| Formula | Space group | Method | Result |
|---|---|---|---|
| Li3O4Re | No. 13 | r²SCAN | DOS effective mass m_d* of the conduction band 2.1 m₀; effective density of states at the conduction band edge at 300 K 7.5e+19 per cm³; energy separation to the next conduction band 0.93 eV; hole effective mass m_h* 1.1 m₀; m*_DOS,h 1.4 m₀; effective density of states in the valence band at 300 K 4.3e+19 per cm³ |
| B4HfTa2 | No. 71 | r²SCAN | E_f -0.9 eV/atom |